Crystal; Method; Remark; Theoretical bandgap energy with band tails included [eV]
amorphous (SiO₂)₀.₇₄₂(Ta₂O₅)₀.₂₅₈; HSE06; a learned potential made the glass; 5.139
amorphous (SiO₂)₀.₄₆₇(MgO)₀.₃₃₅(La₂O₃)₀.₁₀₂(Al₂O₃)₀.₀₉₆; r2SCAN; a learned potential made the glass; 4.504
amorphous Mg61Al39 oxide; HSE06; a learned potential made the glass; 4.47
amorphous (Al₂O₃)₀.₄₆(SiO₂)₀.₃₃₆(SrO)₀.₂₀₄; HSE06; a learned potential made the glass; 5.201
amorphous Mg₀.₄₈Si₀.₃₆Sr₀.₁₆O₀.₉₈₉N₀.₂₄₇; HSE06; a learned potential made the glass; 4.099